| compound | space group | method | result |
|---|---|---|---|
| Pb3SnNb2 | Fdd2 | HSE06 | unit cell volume (Z = 8) 1127 Å³ |
| ZB InP | - | rSCAN | cell volume 205.0 Å³; number of formula units Z 4; volume per atom 25.62 Å³ |
| Na3TlBr6 | P21/c | r2SCAN+rVV10 | conventional cell volume (20 atoms) 564.8 Å³ |
| Sn2Cd2S3Se | Cm | HSE06 | cell volume 405.4 Å³; number of formula units Z 2 |
| ordered WPtS3Te0.5Se0.5 | Cm | PBEsol | unit cell volume (24 atoms) 468.1 Å³ |
| ordered ReS0.5Se1.25Te0.25 | P3m1 | PBE+D3(BJ) | unit cell volume 225.6 Å³; number of atoms in the cell 12 |
| NaCaLa4Pt6As6 | R-3 | PBEsol | unit cell volume (hexagonal axes, Z = 3) 1169 Å³ |
| Al3Ag | C2/m | PET-OMat-S (machine-learned potential) | conventional cell volume 270.5 Å³; number of formula units Z 4 |
| Li3Mg2Ir | R-3m | r2SCAN | volume of the conventional unit cell (hexagonal axes, 18 atoms) 283.7 Å³ |
| AgAu2PSe4 | I-42m | PBEsol | conventional cell volume (Z = 2) 384.8 Å³; volume per atom 24.05 Å³ |
| TiHf3O8 | Cmmm | PBEsol | cell volume 247.4 Å³; number of formula units Z 2; volume per atom 10.31 Å³ |
| GaCo3Mg2 | P63/mmc | r2SCAN | unit cell volume 166.4 Å³; number of atoms in the cell 12 |
| MgCaSr2C4O12 | Pm | r2SCAN | unit cell volume (20 atoms) 234.1 Å³ |
| sulvanite-type TaCu3Te4 | - | r2SCAN+rVV10 | conventional cell volume (8 atoms) 205.6 Å³; volume per atom 25.70 Å³ |
| ZrGe3 | Cmcm | PBEsol+D3(BJ) | volume of the unit cell 276.7 Å³; number of formula units Z 4 |
| GaAu2Li | P4/mmm | r2SCAN | volume of the unit cell (Z = 1) 63.44 Å³; volume per atom 15.86 Å³ |
| NaAt | Fm-3m | r2SCAN+rVV10 | volume of the conventional unit cell 285.7 Å³; number of formula units Z 4 |
| KAlSi | P4/nmm | r2SCAN | cell volume (6 atoms) 149.3 Å³ |
| FePtNi4 | C2/m | PBEsol | unit-cell volume 136.7 Å³; number of formula units Z 2 |
| MgTi2Sn | P4/mmm | LDA | volume of the conventional unit cell (4 atoms) 69.97 Å³; volume per atom 17.49 Å³ |
| Zn2ZrSc | Fm-3m | PET-MAD-S 1.6 (machine-learned potential) | volume of the unit cell 296.7 Å³; number of atoms in the cell 16 |
| Zn8Si8Sb3As12P | C2 | r2SCANh | cell volume 1424 Å³; number of formula units Z 2 |
| SrMg2Bi2O8 | R-3 | PBEsol | unit cell volume (hexagonal axes) 537.8 Å³; number of formula units Z 3 |
| CPN3 | R-3c | r2SCAN+rVV10 | unit cell volume (hexagonal axes) 207.3 Å³; number of atoms in the cell 30; volume per atom 6.910 Å³ |
| hcp Al | P63/mmc | HSE06 | volume of the unit cell (2 atoms) 32.89 Å³; volume per atom 16.44 Å³ |
| WHfSi2C4 | P3m1 | rev-vdW-DF2 | unit cell volume 98.64 Å³; number of atoms in the cell 8 |
| SnHgCu2Te4 | I-42m | r2SCAN0 | unit cell volume 478.6 Å³; number of atoms in the cell 16 |
| Mg5Sc3 | Im-3m | r2SCAN | cell volume (16 atoms) 369.4 Å³ |
| GdKH4 | Pnma | r2SCAN | conventional cell volume (Z = 4) 328.8 Å³ |
| Sc4SeS3 | Cmmm | r2SCAN | unit cell volume 293.8 Å³; number of formula units Z 2 |
| AlHgCsCl6 | P312 | PET-OMat-S (machine-learned potential) | volume of the conventional unit cell 300.2 Å³; number of atoms in the cell 9 |
| PdNi3B2 | Fmm2 | PBEsol | volume of the unit cell (Z = 4) 223.1 Å³ |